First-principles data

Q: What does r2SCAN+U give for AuCrF<sub>6</sub> (R-3, no. 148) (calculated at 300 K)?
A: The median free path ℓ of the phonons that carry heat is 47 nm, the median group velocity v<sub>g</sub> of the heat carriers is 3.1 km s⁻¹ and the median τ<sub>ph</sub> (heat carriers) is 15 ps.

Task: estimate the r²SCAN result for Sr8RhSi2O14 (C2) (at 300 K).
Answer: median free path ℓ of the phonons that carry heat 3.0 nm, median group velocity v<sub>g</sub> of the heat carriers 2.3 km s⁻¹ and median τ<sub>ph</sub> (heat carriers) 1.6 ps

Task: estimate the r²SCAN result for SrSn(PO4)2 (C2/c) (at 300 K).
Answer: median free path ℓ of the phonons that carry heat 26 nm, median group velocity v<sub>g</sub> of the heat carriers 2.9 km s⁻¹ and median τ<sub>ph</sub> (heat carriers) 7.9 ps

Task: estimate the r2SCAN+U result for CoSb<sub>2</sub>O<sub>4</sub> (P4<sub>2</sub>/m, no. 84) (calculated at 600 K).
Answer: median free path ℓ of the phonons that carry heat 4.8 nm, median group velocity v<sub>g</sub> of the heat carriers 1.8 km s⁻¹ and median τ<sub>ph</sub> (heat carriers) 2.8 ps